Simulation summary

r²SCAN run on monoclinic Al1 Ga2 In1 O6 (space group C2/c), (001) facet, top layer O, then 2 O, from the bulk band edges finished: surface ionization energy = 7.40 eV
r²SCAN run on monoclinic Ba1 Ir1 Sr6 (space group C2/c) finished: elastic constant (C44) = 7.5 GPa, elastic constant (C55) = 6.5 GPa, elastic constant (C66) = 5.8 GPa, elastic constant (C15) = -3.4 GPa, elastic constant (C25) = 1.0 GPa, elastic constant (C35) = 2.1 GPa